Simulation summary

When a two-dimensional structure of monoclinic ZrTeS4 [C2/m, No. 12] (1 layer thick) is calculated with PET-MAD-S 1.6+D3(BJ) (machine-learned potential), the cleavage energy Ecl is 0.31 J m-2.